Simulation summary

Li₉Al₁₃Cr₆O₃₀ (P-1, triclinic)
functional: r2SCAN+U
net moment: 0.00 μB per atom

Li₃MnC (P4/nmm, tetragonal)
functional: r2SCAN meta-GGA
net moment: 0.40 μB per atom

CrCu₇ (Fm-3m, cubic)
functional: r2SCAN meta-GGA
net moment: 0.53 μB per atom

BiB₄N₄ (P2₁/c, monoclinic)
functional: vdW-DF3-opt2
net moment: 0.00 μB per atom

MnFeCo₂Ni₆ (Pm, monoclinic)
functional: GGA-PBEsol
net moment: 1.10 μB per atom

LaMn₂SiN (Cmcm, orthorhombic)
functional: r2SCAN meta-GGA
net moment: 0.00 μB per atom

SrAg₂MnBr₈ (P2/m, monoclinic)
functional: r2SCAN+U+rVV10
net moment: 0.25 μB per atom

Mn₅Ni₆Al (Immm, orthorhombic)
functional: TM
net moment: 1.83 μB per atom

RbNa2MoF6 (Pnnm)
functional: r2SCAN+U
net moment: 0.30 μB per atom

USnN (P4/nmm, tetragonal)
functional: r2SCAN meta-GGA
net moment: 0.62 μB per atom

URh₂Si₂ (I4/mmm, tetragonal), +3.6% (110) biaxial strain
functional: PBEsol+SOC
net moment: 0.00 μB per atom

Mn4GeSi3 (R3)
functional: r2SCAN meta-GGA
net moment: 1.03 μB per atom

Zn₂In₂RhVO₉ (C222₁, orthorhombic)
functional: HSE06 hybrid DFT
net moment: 0.00 μB per atom

Li₂CeMoF₈ (P-1, triclinic)
functional: r2SCAN+U
net moment: 0.00 μB per atom

RbNiNpS₃ (P2₁/m, monoclinic)
functional: r2SCAN+rVV10
net moment: 0.00 μB per atom

KBiZn₂Se₄ (P-3m1, trigonal)
functional: HSE06 hybrid DFT
net moment: 0.00 μB per atom

ordered MgSe₀.₂S₀.₈ (R-3m, rhombohedral)
functional: HSE06 hybrid DFT
net moment: 0.00 μB per atom

Cu2NiO3 (Pmmn)
functional: r2SCAN+U
net moment: 0.00 μB per atom

La2AlSe5 (C2/m)
functional: r2SCAN+rVV10
net moment: 0.00 μB per atom

WMn₂B₂ (Cmmm, orthorhombic)
functional: r2SCAN meta-GGA
net moment: 0.65 μB per atom

ZnMnF₆ (R-3, rhombohedral)
functional: r2SCAN+U
net moment: 0.38 μB per atom
measured: saturation moment per atom 0.359 μB (LiSbF6 type, 4.2 K, magnetization vs 1/H)

TlMnF₆ (P-1, triclinic)
functional: r2SCAN+U
net moment: 0.00 μB per atom

Zr₅In₄ (P6₃/mcm, hexagonal)
functional: r2SCAN meta-GGA
net moment: 0.00 μB per atom

NaPd₂In₃ (P6/mmm, hexagonal)
functional: r2SCAN+rVV10
net moment: 0.00 μB per atom

H4Pb2CuO4I2 (P4mm)
functional: PBEsol+SOC
net moment: 0.08 μB per atom

Pd5Pt2Cu (Immm)
functional: r2SCAN meta-GGA
net moment: 0.00 μB per atom

ScCo₂C (P6₂22, hexagonal)
functional: r2SCAN meta-GGA
net moment: 0.09 μB per atom

Ni2Co3Pd (P-6m2), -1% biaxial strain in the (11-20) plane
functional: optB88-vdW
net moment: 1.12 μB per atom

Rh₁₆Pt₇Cu (Cm, monoclinic)
functional: r2SCAN meta-GGA
net moment: 0.00 μB per atom

Zr₃VCo₈ (R3m, rhombohedral)
functional: r2SCAN meta-GGA
net moment: 0.90 μB per atom

Mg₂AsI₅Br₂ (P-1, triclinic)
functional: HSE06 hybrid DFT
net moment: 0.00 μB per atom

FrCrS₂ (R-3m, rhombohedral), collinear uudd ordering
functional: TASK
net moment: 0.00 μB per atom